{"formula": "La3 Ni2 Si7", "sg": "Cmmm", "xc": "DFT (r2SCAN)", "Drude plasma energy ħΩ_p [eV]": 3.45, "√⟨v_F²⟩ [×10⁵ m/s]": 5.36, "λ × ρ0 [×10⁻¹⁶ Ω m²]": 24.0, "ωp,min [eV]": 2.17, "largest principal plasma frequency [eV]": 4.35, "best-axis ρλ [×10⁻¹⁶ Ω m²]": 16.0}
{"formula": "Ga1 Hf2 N1", "sg": "R-3m", "xc": "DFT (r2SCAN)", "Drude plasma energy ħΩ_p [eV]": 4.72, "√⟨v_F²⟩ [×10⁵ m/s]": 6.48, "λ × ρ0 [×10⁻¹⁶ Ω m²]": 15.1, "ωp,min [eV]": 4.41, "largest principal plasma frequency [eV]": 4.87, "best-axis ρλ [×10⁻¹⁶ Ω m²]": 14.8}
{"formula": "Al1 Mn3", "sg": "Fm-3m", "xc": "DFT (r2SCAN)", "Drude plasma energy ħΩ_p [eV]": 4.40, "√⟨v_F²⟩ [×10⁵ m/s]": 3.94, "λ × ρ0 [×10⁻¹⁶ Ω m²]": 10.6, "spin polarisation of the current [%]": 13}
{"formula": "Ho1 Ni1 Si2", "sg": "Cmcm", "xc": "DFT (r2SCAN)", "Drude plasma energy ħΩ_p [eV]": 4.73, "√⟨v_F²⟩ [×10⁵ m/s]": 6.44, "λ × ρ0 [×10⁻¹⁶ Ω m²]": 15.0, "ωp,min [eV]": 3.84, "largest principal plasma frequency [eV]": 5.15, "best-axis ρλ [×10⁻¹⁶ Ω m²]": 13.0}
{"formula": "Pd1 Se2 Te1", "sg": "P2/c", "xc": "DFT (r2SCAN)", "Drude plasma energy ħΩ_p [eV]": 4.49, "√⟨v_F²⟩ [×10⁵ m/s]": 6.06, "λ × ρ0 [×10⁻¹⁶ Ω m²]": 16.3, "ωp,min [eV]": 3.47, "largest principal plasma frequency [eV]": 5.56, "best-axis ρλ [×10⁻¹⁶ Ω m²]": 11.8}
{"formula": "Mg6 Pt1 Rh2", "sg": "P42/mnm", "xc": "DFT (r2SCAN)", "Drude plasma energy ħΩ_p [eV]": 4.43, "√⟨v_F²⟩ [×10⁵ m/s]": 5.26, "λ × ρ0 [×10⁻¹⁶ Ω m²]": 14.4, "ωp,min [eV]": 4.19, "largest principal plasma frequency [eV]": 4.54, "best-axis ρλ [×10⁻¹⁶ Ω m²]": 13.8}
{"formula": "B1 Co4 Er1", "sg": "P6/mmm", "xc": "DFT (r2SCAN)", "Drude plasma energy ħΩ_p [eV]": 3.36, "√⟨v_F²⟩ [×10⁵ m/s]": 3.05, "λ × ρ0 [×10⁻¹⁶ Ω m²]": 15.9, "ωp,min [eV]": 2.91, "largest principal plasma frequency [eV]": 4.11, "best-axis ρλ [×10⁻¹⁶ Ω m²]": 14.1}
{"formula": "Ag1 Au4 Sr1", "sg": "F-43m", "xc": "DFT (r2SCAN)", "Drude plasma energy ħΩ_p [eV]": 4.68, "√⟨v_F²⟩ [×10⁵ m/s]": 7.86, "λ × ρ0 [×10⁻¹⁶ Ω m²]": 18.8}
{"formula": "In3 Mg3 Pd2 Rh1", "sg": "P-62m", "xc": "DFT (r2SCAN)", "Drude plasma energy ħΩ_p [eV]": 5.08, "√⟨v_F²⟩ [×10⁵ m/s]": 6.84, "λ × ρ0 [×10⁻¹⁶ Ω m²]": 14.1, "ωp,min [eV]": 4.64, "largest principal plasma frequency [eV]": 5.28, "best-axis ρλ [×10⁻¹⁶ Ω m²]": 13.7}
{"formula": "cobalt ditelluride", "sg": "P63mc", "xc": "r2SCAN+rVV10", "Drude plasma energy ħΩ_p [eV]": 3.93, "√⟨v_F²⟩ [×10⁵ m/s]": 5.56, "λ × ρ0 [×10⁻¹⁶ Ω m²]": 18.0, "ωp,min [eV]": 2.17, "largest principal plasma frequency [eV]": 4.56, "best-axis ρλ [×10⁻¹⁶ Ω m²]": 13.2}
{"formula": "Co1 Te4 V1", "sg": "P2/m", "xc": "r2SCAN+rVV10", "Drude plasma energy ħΩ_p [eV]": 2.70, "√⟨v_F²⟩ [×10⁵ m/s]": 3.24, "λ × ρ0 [×10⁻¹⁶ Ω m²]": 24.5, "ωp,min [eV]": 1.57, "largest principal plasma frequency [eV]": 3.29, "best-axis ρλ [×10⁻¹⁶ Ω m²]": 17.5}
{"formula": "C3 Fe17 Ho2", "sg": "R-3m", "xc": "DFT (r2SCAN)", "Drude plasma energy ħΩ_p [eV]": 2.16, "√⟨v_F²⟩ [×10⁵ m/s]": 2.02, "λ × ρ0 [×10⁻¹⁶ Ω m²]": 24.3, "ωp,min [eV]": 2.06, "largest principal plasma frequency [eV]": 2.34, "best-axis ρλ [×10⁻¹⁶ Ω m²]": 22.2}
{"formula": "C1 Cl1 Pu1", "sg": "C2/m", "xc": "r2SCAN+rVV10", "Drude plasma energy ħΩ_p [eV]": 0.55, "√⟨v_F²⟩ [×10⁵ m/s]": 1.53, "λ × ρ0 [×10⁻¹⁶ Ω m²]": 337, "ωp,min [eV]": 0.03, "largest principal plasma frequency [eV]": 0.91, "best-axis ρλ [×10⁻¹⁶ Ω m²]": 135}
{"formula": "Ba2MgAu6Si", "sg": "R-3m", "xc": "DFT (r2SCAN)", "Drude plasma energy ħΩ_p [eV]": 3.77, "√⟨v_F²⟩ [×10⁵ m/s]": 5.77, "λ × ρ0 [×10⁻¹⁶ Ω m²]": 22.3, "ωp,min [eV]": 1.96, "largest principal plasma frequency [eV]": 4.41, "best-axis ρλ [×10⁻¹⁶ Ω m²]": 16.8}
{"formula": "Br1 La3 N2", "sg": "P63/mmc", "xc": "DFT (r2SCAN)", "Drude plasma energy ħΩ_p [eV]": 2.87, "√⟨v_F²⟩ [×10⁵ m/s]": 4.24, "λ × ρ0 [×10⁻¹⁶ Ω m²]": 26.1, "ωp,min [eV]": 0.61, "largest principal plasma frequency [eV]": 3.48, "best-axis ρλ [×10⁻¹⁶ Ω m²]": 17.7}
{"formula": "B6 Cr2 Nd1", "sg": "Immm", "xc": "DFT (r2SCAN)", "Drude plasma energy ħΩ_p [eV]": 2.92, "√⟨v_F²⟩ [×10⁵ m/s]": 3.06, "λ × ρ0 [×10⁻¹⁶ Ω m²]": 19.3, "ωp,min [eV]": 2.55, "largest principal plasma frequency [eV]": 3.34, "best-axis ρλ [×10⁻¹⁶ Ω m²]": 15.1}
{"formula": "Bi1 In3 Pt4 Sr2", "sg": "P-4m2", "xc": "DFT (r2SCAN)", "Drude plasma energy ħΩ_p [eV]": 4.02, "√⟨v_F²⟩ [×10⁵ m/s]": 6.26, "λ × ρ0 [×10⁻¹⁶ Ω m²]": 20.0, "ωp,min [eV]": 2.11, "largest principal plasma frequency [eV]": 4.69, "best-axis ρλ [×10⁻¹⁶ Ω m²]": 14.9}
{"formula": "Co2 N1 Ta4", "sg": "Fd-3m", "xc": "DFT (r2SCAN)", "Drude plasma energy ħΩ_p [eV]": 1.60, "√⟨v_F²⟩ [×10⁵ m/s]": 1.64, "λ × ρ0 [×10⁻¹⁶ Ω m²]": 35.8, "spin polarisation of the current [%]": -32}
{"formula": "As4 Co3 La2", "sg": "P-4m2", "xc": "DFT (r2SCAN)", "Drude plasma energy ħΩ_p [eV]": 2.91, "√⟨v_F²⟩ [×10⁵ m/s]": 3.78, "λ × ρ0 [×10⁻¹⁶ Ω m²]": 23.1, "ωp,min [eV]": 2.80, "largest principal plasma frequency [eV]": 2.96, "best-axis ρλ [×10⁻¹⁶ Ω m²]": 22.0}
{"formula": "Cr2C", "sg": "Pnma", "xc": "DFT (r2SCAN)", "Drude plasma energy ħΩ_p [eV]": 2.46, "√⟨v_F²⟩ [×10⁵ m/s]": 1.86, "λ × ρ0 [×10⁻¹⁶ Ω m²]": 16.1, "ωp,min [eV]": 2.19, "largest principal plasma frequency [eV]": 2.74, "best-axis ρλ [×10⁻¹⁶ Ω m²]": 13.1}
{"formula": "Ru2 V1 Y1", "sg": "P4/mmm", "xc": "DFT (r2SCAN)", "Drude plasma energy ħΩ_p [eV]": 4.10, "√⟨v_F²⟩ [×10⁵ m/s]": 4.13, "λ × ρ0 [×10⁻¹⁶ Ω m²]": 14.4, "ωp,min [eV]": 3.84, "largest principal plasma frequency [eV]": 4.22, "best-axis ρλ [×10⁻¹⁶ Ω m²]": 14.4}
{"formula": "Ni5 P2 Zr1", "sg": "Immm", "xc": "DFT (r2SCAN)", "Drude plasma energy ħΩ_p [eV]": 3.18, "√⟨v_F²⟩ [×10⁵ m/s]": 2.52, "λ × ρ0 [×10⁻¹⁶ Ω m²]": 13.4, "ωp,min [eV]": 2.95, "largest principal plasma frequency [eV]": 3.32, "best-axis ρλ [×10⁻¹⁶ Ω m²]": 12.5}
{"formula": "Sc8As3Se4", "sg": "C2/m", "xc": "DFT (r2SCAN)", "Drude plasma energy ħΩ_p [eV]": 2.83, "√⟨v_F²⟩ [×10⁵ m/s]": 3.75, "λ × ρ0 [×10⁻¹⁶ Ω m²]": 25.5, "ωp,min [eV]": 2.64, "largest principal plasma frequency [eV]": 3.05, "best-axis ρλ [×10⁻¹⁶ Ω m²]": 23.0}
{"formula": "La2 O1 Y2", "sg": "P4/mmm", "xc": "r2SCAN+rVV10", "Drude plasma energy ħΩ_p [eV]": 3.84, "√⟨v_F²⟩ [×10⁵ m/s]": 4.60, "λ × ρ0 [×10⁻¹⁶ Ω m²]": 15.8, "ωp,min [eV]": 3.84, "largest principal plasma frequency [eV]": 3.84, "best-axis ρλ [×10⁻¹⁶ Ω m²]": 15.4}